- PdCu6Au (P-6m2, #187): r²SCAN formation energy relative to the convex hull 16 meV atom⁻¹, crystal binding energy relative to isolated atoms 3.92 eV atom⁻¹, total density of states (TDOS) at E_F 0.27 per eV per atom, bare linear specific-heat coefficient γ_b 5.04 mJ/(mol K²), density ρ 11.19 g cm⁻³, formation enthalpy with spin-orbit coupling -0.069 eV atom⁻¹
- CsTl2CuCl5 (I4/mcm, #140): r2SCAN+rVV10 formation energy relative to the convex hull 27 meV atom⁻¹, crystal binding energy relative to isolated atoms 3.13 eV atom⁻¹, total density of states (TDOS) at E_F 0.32 per eV per atom, bare linear specific-heat coefficient γ_b 6.75 mJ/(mol K²), density ρ 5.10 g cm⁻³, formation enthalpy with spin-orbit coupling -1.294 eV atom⁻¹
- zinc rhodate spinel (ZnRh2O4), element: O: r2SCAN, harmonic ω_upper/ω_lower of the lowest phonon gap (r2SCAN, 1 if none) 1.14, phonon zero-point energy computed with the r2SCAN functional 71.6 meV atom⁻¹, harmonic vibrational entropy at 298 K from r2SCAN 116.9 J/(mol K), r2SCAN O-projected mean phonon frequency ⟨ω⟩ 497 1/cm, mean force constant of O (r2SCAN) 244 N/m, one-dimensional root-mean-square displacement of oxygen at 0 K from r2SCAN 0.0493 Å
- AgAl with 4/10 substitution of Al atoms by Zn: r²SCAN volume change vs. the unreacted elements -0.204 %, enthalpy of formation -0.00350 eV/atom, E(compound) − E(competing phases) 0.023 eV/atom
- AgCuInGaTe4 (I-4, #82): r2SCAN+rVV10 S_vib at 50 K 67.2 J/(mol K), S_vib at 100 K 153.6 J/(mol K), S_vib at 200 K 273.6 J/(mol K), S_vib at 298 K 349.6 J/(mol K), S_vib at 600 K 486.4 J/(mol K), S_vib at 1000 K 588.0 J/(mol K)
- NbMoB (Cmcm): r²SCAN formation energy relative to the convex hull 42 meV atom⁻¹, crystal binding energy relative to isolated atoms 6.64 eV atom⁻¹, total density of states (TDOS) at E_F 0.38 per eV per atom, bare linear specific-heat coefficient γ_b 2.64 mJ/(mol K²), density ρ 8.59 g cm⁻³
- Fe3Rh12Cu (P4/mmm): r²SCAN formation energy relative to the convex hull 43 meV atom⁻¹, crystal binding energy relative to isolated atoms 5.26 eV atom⁻¹, total density of states (TDOS) at E_F 0.88 per eV per atom, bare linear specific-heat coefficient γ_b 33.1 mJ/(mol K²), density ρ 11.33 g cm⁻³
- hcp Ru (P63/mmc): PBEsol+DMFT coefficient of the T-linear term in the electronic heat capacity 2.247 mJ/(mol K²); vs experimental value: Sommerfeld coefficient = 3 mJ/(mol K²)
- Sc4CuAg3 (P4/mmm, #123): r²SCAN formation energy relative to the convex hull 4 meV atom⁻¹, crystal binding energy relative to isolated atoms 3.84 eV atom⁻¹, total density of states (TDOS) at E_F 0.67 per eV per atom, bare linear specific-heat coefficient γ_b 12.72 mJ/(mol K²), density ρ 6.14 g cm⁻³
- Pt2NiAl3 (R3m): PBEsol+DMFT coefficient of the T-linear term in the electronic heat capacity 8.490 mJ/(mol K²)
- Sr2CuGa3 (Fmmm): r²SCAN formation energy relative to the convex hull 48 meV atom⁻¹, crystal binding energy relative to isolated atoms 3.10 eV atom⁻¹, total density of states (TDOS) at E_F 0.40 per eV per atom, bare linear specific-heat coefficient γ_b 5.64 mJ/(mol K²), density ρ 5.02 g cm⁻³
- Ba2Au5Ga3 (P-4m2): r²SCAN formation energy relative to the convex hull 53 meV atom⁻¹, crystal binding energy relative to isolated atoms 3.55 eV atom⁻¹, total density of states (TDOS) at E_F 0.33 per eV per atom, bare linear specific-heat coefficient γ_b 7.7 mJ/(mol K²), density ρ 10.47 g cm⁻³, formation enthalpy with spin-orbit coupling -0.577 eV atom⁻¹